Computed values

[r2SCAN shifted to the HSE06 gap] triclinic BaCdAs₂O₇ (space group #2): refractive index at long wavelengths = 1.79, electronic permittivity = 3.19, refractive index at 589 nm = 1.81, birefringence at long wavelengths = 0.016, birefringence at 589 nm = 0.017, Abbe number = 46
[r²SCAN] Au0.25Fe0.75 (space group Im-3m), random alloy: mean nearest neighbour distances (Au–Au) = 2.76 Å, mean nearest neighbour distances (Au–Fe) = 2.65 Å, mean nearest neighbour distances (Fe–Fe) = 2.55 Å
[r²SCAN] In3GaN2As2 (space group Cm), -1% biaxial strain in the (010) plane: longest distance from N to its first shell of neighbours = 2.260 Å, strain normal to the (010) plane = 0.701 %
[r²SCAN] tetragonal Ag₂CdGeO₄ (space group #82): elastic constant (C11) = 150 GPa, elastic constant (C12) = 105 GPa, elastic constant (C13) = 60.9 GPa, elastic constant (C33) = 91.0 GPa, elastic constant (C44) = 12.0 GPa, elastic constant (C66) = 2.1 GPa
[r2SCAN+rVV10 with HSE06 band edges] α-Bi₂O₂(SeO₃), Sn-for-Bi substitution, site 4c at 0.38 0.25 0.47, in the growth that favours it most: formation energy with Fermi level at valence band top (charge 0) = 2.20 eV, formation energy with Fermi level at valence band top (charge -1) = 3.91 eV
[optB88-vdW] orthorhombic ordered Zn₀.₅Cd₀.₅I₂ (space group #17): volume = 39 Å³ per atom
[DD-RSH-CAM] clinoenstatite (MgSiO3) (space group P21/c), Li on Mg's site, site 4e at 0.24 0.01 0.46 (remark: further charges may be stable): zero phonon line (electron capture at charge 0) = 6.28 eV, relaxation energy (electron capture at charge 0) = 1.70 eV, mean phonon energy (electron capture at charge 0) = 86 meV, lower bound on the Huang Rhys factor (electron capture at charge 0) = 19.7, classical barrier to nonradiative capture (electron capture at charge 0) = 3.09 eV, emission peak if radiative (electron capture at charge 0) = 4.58 eV
[r²SCAN] orthorhombic Sc₂AgIn₅ (space group #55): states at the Fermi level per eV per atom of its element (Sc 3d) = 0.74, states at the Fermi level per eV per atom of its element (Ag 4d) = 0.053, states at the Fermi level per eV per atom of its element (In 5s) = 0.039, states at the Fermi level per eV per atom of its element (In 5p) = 0.21